Computed values

| crystal | space group | theory | vibrational entropy S_vib at T = 50 K [J/(mol K)] | vibrational entropy S_vib at T = 100 K [J/(mol K)] | vibrational entropy S_vib at T = 200 K [J/(mol K)] | vibrational entropy S_vib at T = 298 K [J/(mol K)] | vibrational entropy S_vib at T = 600 K [J/(mol K)] | vibrational entropy S_vib at T = 1000 K [J/(mol K)] |
|---|---|---|---|---|---|---|---|---|
| SrCaZnN₂ | I4mm | r2SCAN | 9.5 | 37.5 | 91.0 | 131.0 | 210.5 | 272.5 |